First-principles data

PET-OMat-S (machine-learned potential) predicts that CoNi (space group P2/m, #10) has a unit-cell volume of 86.38 Å³ and a number of atoms in the cell of 8.
r²SCAN+D3(BJ) predicts that Bi3SbTe6 (space group Pm, #6) has a unit-cell volume (10 atoms) of 344.8 Å³.
rev-vdW-DF2 predicts that PtSe4Ti (space group P2/m, #10) has a unit-cell volume (Z = 1) of 129.9 Å³.
PBEsol gives HfMgSc (space group I4mm, #107) a unit-cell volume of 133.4 Å³ and a number of atoms in the cell of 6.